Computed values

With DFT (r2SCAN), we obtain for hexagonal WReBe3Si (P6_3mc) a cell volume V (Z = 2) of 127.7 Å³.
With DFT (PBEsol), we obtain for rhombohedral NaLiNb2O6 (R3) a conventional cell volume (hexagonal axes) of 357.4 Å³ and a number of formula units Z of 3.
With DFT (PBE), we obtain for rhombohedral GdPt8 (R-3m) a volume of the conventional unit cell (hexagonal axes, Z = 3) of 500.3 Å³.
With PET-OMat-S (machine-learned potential), we obtain for cubic Mg3ZnS4 (Pm-3m) a cell volume of 140.7 Å³, a number of formula units Z of 1 and a volume per atom of 17.58 Å³.
With SevenNet-l3i5 (machine-learned potential), we obtain for tetragonal ordered Sc0.8In0.2N (I4/mmm) a cell volume of 236.9 Å³ and a number of atoms in the cell of 20.
Calculations on tetragonal niobium phosphide (I4_1md) with PET-MAD-S 1.6 (machine-learned potential) yield a unit cell volume of 127.9 Å³ and a number of formula units Z of 4.
Calculations on RbBaScGe2O7 (P21/m) with DFT (r2SCAN) yield a conventional cell volume (Z = 2) of 362.9 Å³.
With PET-MAD-S 1.6 (machine-learned potential), we obtain for BaCuSeF (P4/nmm) a unit cell volume of 163.3 Å³, a number of formula units Z of 2 and a volume per atom of 20.41 Å³.
With rev-vdW-DF2, we obtain for trigonal Sn4SiC3 (P3m1) a volume of the unit cell (Z = 1) of 144.2 Å³ and a volume per atom of 18.02 Å³.
With vdW-DF-cx, we obtain for Rb2ScSbSe4 (P2/m) a unit cell volume of 232.2 Å³ and a number of atoms in the cell of 8.
With SevenNet-l3i5 (machine-learned potential), we obtain for tetragonal TiAl2 (I4_1/amd) a cell volume (Z = 8) of 382.7 Å³.
With PET-MAD-S 1.6 (machine-learned potential), we obtain for tetragonal Hf3Mo2Pd (P4/mmm) a unit-cell volume (Z = 1) of 108.9 Å³.
Calculations on cubic SrPdAu4 (F-43m) with WC yield a unit cell volume (24 atoms) of 474.4 Å³.
Calculations on Li2SnGeS4 (Cm) with DFT (PBEsol) yield a conventional cell volume of 326.6 Å³ and a number of formula units Z of 2.
With HISS, we obtain for hexagonal Ti6InBi (P-6m2) a volume of the conventional unit cell of 143.0 Å³ and a number of atoms in the cell of 8.
Calculations on double perovskite Cs2AgInBr6 (Fm-3m) with DFT (PBE) yield a unit cell volume of 1423 Å³ and a number of formula units Z of 4.
With SevenNet-l3i5 (machine-learned potential), we obtain for rhombohedral chromium(III) fluoride (R-3c) a volume of the unit cell (hexagonal axes) of 304.5 Å³ and a number of atoms in the cell of 24.
Calculations on RbTlS (P3m1) with DFT (r2SCAN) yield a cell volume V (Z = 1) of 103.6 Å³ and a volume per atom of 34.52 Å³.
With r2SCAN+rVV10, we obtain for tetragonal MnTl2SiPo4 (I-42m) a conventional cell volume (16 atoms) of 521.3 Å³.
Calculations on triclinic Ni28Pt4Ge30BAs (P1) with DFT (r2SCAN) yield a unit cell volume of 870.4 Å³ and a number of formula units Z of 1.
Calculations on rhombohedral Cd2SeTe (R3m) with PET-MAD-S 1.6+D3(BJ) (machine-learned potential) yield a unit cell volume (hexagonal axes) of 377.1 Å³ and a number of formula units Z of 3.
With DFT (PBEsol), we obtain for orthorhombic VAl (Cmcm) a volume of the unit cell (8 atoms) of 112.4 Å³.
With r2SCAN+rVV10, we obtain for trigonal CsMgAlCl6 (P312) a unit cell volume of 263.8 Å³ and a number of atoms in the cell of 9.
With DFT (PBE), we obtain for orthorhombic Fe2Pt3Ni3 (Cmmm) a volume of the unit cell of 210.3 Å³, a number of formula units Z of 2 and a volume per atom of 13.15 Å³.
Calculations on CsMgF3 (Pm-3m) with LAK yield a cell volume V (Z = 1) of 73.91 Å³.
With DFT (r2SCAN), we obtain for tetragonal AgCu2AlS4 (I-42m) a cell volume V of 306.9 Å³ and a number of formula units Z of 2.
With DFT (PBEsol), we obtain for layered lithium niobite a cell volume V (8 atoms) of 75.22 Å³.
With DFT (r2SCAN), we obtain for Cs2CoF5 (Fmm2) a unit-cell volume of 761.9 Å³, a number of formula units Z of 4 and a volume per atom of 23.81 Å³.
With MACE-MPA-0 (machine-learned potential), we obtain for rhombohedral Li4Au2SiSn (R3m) a volume of the unit cell (hexagonal axes) of 380.0 Å³ and a number of formula units Z of 3.
With r2SCAN+U, we obtain for NiVF6 (R-3) a conventional cell volume (hexagonal axes, 24 atoms) of 288.0 Å³ and a volume per atom of 12.00 Å³.
Calculations on orthorhombic C8H7BF3K (Pca2_1) with r2SCAN+rVV10 yield a unit cell volume (Z = 4) of 907.2 Å³ and a volume per atom of 11.34 Å³.
With DFT (r2SCAN), we obtain for Mg5I2O12 (R-3) a volume of the conventional unit cell (hexagonal axes, Z = 3) of 603.6 Å³ and a volume per atom of 10.59 Å³.